PBEsol predicts that PdAu₂ [#12] (-3.6% strain applied along the [010] axis) has an average DOS within approximately ±0.2 eV of the Fermi level of 0.372 states/eV per atom and an axial stress under uniaxial loading (tensile positive) of -2.036 GPa.
r²SCAN predicts that HfB [#63] (in the unit cell of NbB) has an average DOS within approximately ±0.2 eV of the Fermi level of 0.523 states/eV per atom, an average v_F of 4.422 10⁵ m/s, a directionally averaged bare plasma frequency of 5.572 eV and a (ρλ)_avg over directions of 9.174 10⁻¹⁶ Ω m².
HSE06 predicts that Sc₃AlSi₂ [#71] (+3.38% [100]/[010] shear strain) has an average DOS within approximately ±0.2 eV of the Fermi level of 0.448 states/eV per atom, a strain energy of 7.118 meV per atom and a shear stress τ of 3.611 GPa.
r2SCAN+SOC gives Ni₇Ge [#225] (biaxial ε_∥ = +3.6%, (001) plane) an average DOS within approximately ±0.2 eV of the Fermi level of 0.953 states/eV per atom, a max. atomic spin moment m_s of 0.783 Bohr magnetons and a largest absolute orbital contribution to an atom's magnetic moment of 0.061 Bohr magnetons.
PBEsol gives MoRu₅ [#189] an average DOS within approximately ±0.2 eV of the Fermi level of 0.780 states/eV per atom.
LDA predicts that CoCuSn₄ [#123] has an average DOS within approximately ±0.2 eV of the Fermi level of 0.413 states/eV per atom.
LAK predicts that SrPt₅ [#191] has an average DOS within approximately ±0.2 eV of the Fermi level of 0.559 states/eV per atom.
HSE06 predicts that Sc₂MnAuC [#123] (remark: not the ground state) has an average DOS within approximately ±0.2 eV of the Fermi level of 0.256 states/eV per atom and a spin polarization near the Fermi level of 40.54 %.
r²SCAN gives Ti₂Ag₃ [#139] (under an applied pressure of 10 GPa) an average DOS within approximately ±0.2 eV of the Fermi level of 0.586 states/eV per atom, a spin polarization near the Fermi level of 0.07 % and a max. atomic spin moment m_s of 0.857 Bohr magnetons.
r²SCAN gives the (100) surface of Co5Cu2 [Immm] (4.9 Å film) an average DOS within approximately ±0.2 eV of the Fermi level of 0.727 states/eV per atom and a max. atomic spin moment m_s of 2.072 Bohr magnetons.
PBEsol gives TiRh [P4/mmm] (+2% biaxial strain in the (001) plane, other dimensions held) an average DOS within approximately ±0.2 eV of the Fermi level of 1.292 states/eV per atom, an average v_F of 3.459 10⁵ m/s, a strain energy of 14.23 meV per atom and an average in-plane normal stress (+ tensile, − compressive) of 7.926 GPa.
PBEsol+SOC predicts that TbCuP₂ [#119] has an average DOS within approximately ±0.2 eV of the Fermi level of 1.929 states/eV per atom, a max. atomic spin moment m_s of 5.623 Bohr magnetons and a largest absolute orbital contribution to an atom's magnetic moment of 1.637 Bohr magnetons.
WC gives MgYAu₂ [#194] an average DOS within approximately ±0.2 eV of the Fermi level of 0.623 states/eV per atom.
r2SCAN+D3(BJ) predicts that MgAuAl [#63] has an average DOS within approximately ±0.2 eV of the Fermi level of 0.272 states/eV per atom.
r²SCAN gives HfRu₄Pt [#216] (in the unit cell of HfCo₄Pt) an average DOS within approximately ±0.2 eV of the Fermi level of 1.109 states/eV per atom.
r2SCAN+rVV10 gives TiNi₅ [#12] an average DOS within approximately ±0.2 eV of the Fermi level of 1.022 states/eV per atom.
mBEEF predicts that ReFe₂Ni [#123] (under an applied pressure of 2.5 GPa) has an average DOS within approximately ±0.2 eV of the Fermi level of 1.145 states/eV per atom, an average v_F of 2.893 10⁵ m/s, a spin polarization near the Fermi level of 43.93 % and a max. atomic spin moment m_s of 1.645 Bohr magnetons.
LDA predicts that BaMgCu [P4/nmm] has an average DOS within approximately ±0.2 eV of the Fermi level of 0.754 states/eV per atom.
HSE06 gives RuNiCu [#99] (in the unit cell of CoNiCu) an average DOS within approximately ±0.2 eV of the Fermi level of 0.707 states/eV per atom.
PBEsol gives FeB-type TiSi [Pnma] (+1.6% biaxial strain in the (100) plane) an average DOS within approximately ±0.2 eV of the Fermi level of 0.308 states/eV per atom, a strain energy of 6.817 meV per atom and an average in-plane normal stress (+ tensile, − compressive) of 4.568 GPa.
WC predicts that YHfN2 [R-3m] has an average DOS within approximately ±0.2 eV of the Fermi level of 0.222 states/eV per atom and an average v_F of 8.810 10⁵ m/s.
r2SCAN+D3(BJ) predicts that MgRuPdIn [F-43m] (-2.4% biaxial strain in the (111) plane, other dimensions held) has an average DOS within approximately ±0.2 eV of the Fermi level of 0.360 states/eV per atom, an average v_F of 6.392 10⁵ m/s, a strain energy of 22.28 meV per atom and an average in-plane normal stress (+ tensile, − compressive) of -10.07 GPa.
WC gives SrYPb₄ [#119] an average DOS within approximately ±0.2 eV of the Fermi level of 0.614 states/eV per atom.
PBEsol predicts that Ru₂IrO₆ [#164] (biaxial ε_∥ = -0.8%, (0001) plane) has an average DOS within approximately ±0.2 eV of the Fermi level of 0.372 states/eV per atom, a strain energy of 1.410 meV per atom and an average in-plane normal stress (+ tensile, − compressive) of -2.849 GPa.
HSE06 gives TiTe3 [P21/m] an average DOS within approximately ±0.2 eV of the Fermi level of 0.230 states/eV per atom.
optB88-vdW predicts that Sn₅C₂Si₃ [#44] has an average DOS within approximately ±0.2 eV of the Fermi level of 0.195 states/eV per atom.
LDA gives CaAgGa₃ [#119] an average DOS within approximately ±0.2 eV of the Fermi level of 0.339 states/eV per atom.
rVV10 gives AuAlTeSe [#99] (under an applied pressure of 2 GPa) an average DOS within approximately ±0.2 eV of the Fermi level of 0.245 states/eV per atom.
r²SCAN predicts that the (10-10) surface of Ti2Ge [P-62m] (17.9 Å film) has an average DOS within approximately ±0.2 eV of the Fermi level of 0.792 states/eV per atom.
SCAN predicts that VPtTe₄ [#10] has an average DOS within approximately ±0.2 eV of the Fermi level of 0.394 states/eV per atom, a spin polarization near the Fermi level of 12.52 % and a max. atomic spin moment m_s of 1.977 Bohr magnetons.
HISS gives a (001) film of BaCuSe2 (about 9 Å thick (on the ordered crystal's own axes), with S for the outermost Se) an average DOS within approximately ±0.2 eV of the Fermi level of 0.164 states/eV per atom.
TM gives LuNiPb [#186] an average DOS within approximately ±0.2 eV of the Fermi level of 0.754 states/eV per atom.